* ScAu2Sn [Cmcm]: r²SCAN energy above the ground-state hull 84 meV atom⁻¹, atomization energy per atom 4.13 eV atom⁻¹, D(E_F) 0.27 per eV per atom, Sommerfeld constant without mass enhancement 2.48 mJ/(mol K²), density ρ 11.34 g/cc, E_form (SOC) -0.614 eV atom⁻¹
* AuAgPdMg [F-43m, No. 216]: r²SCAN energy above the ground-state hull 62 meV atom⁻¹, atomization energy per atom 3.41 eV atom⁻¹, D(E_F) 0.31 per eV per atom, Sommerfeld constant without mass enhancement 2.92 mJ/(mol K²), density ρ 10.87 g/cc, E_form (SOC) -0.386 eV atom⁻¹
* AuPd4W [Pmmm, No. 47]: r²SCAN energy above the ground-state hull 20 meV atom⁻¹, atomization energy per atom 4.71 eV atom⁻¹, D(E_F) 0.53 per eV per atom, Sommerfeld constant without mass enhancement 7.56 mJ/(mol K²), density ρ 14.59 g/cc, E_form (SOC) -0.080 eV atom⁻¹
* GaZn2Y3 [P-3m1, No. 164]: r²SCAN energy above the ground-state hull 21 meV atom⁻¹, atomization energy per atom 3.52 eV atom⁻¹, D(E_F) 0.79 per eV per atom, Sommerfeld constant without mass enhancement 11.22 mJ/(mol K²), density ρ 5.69 g/cc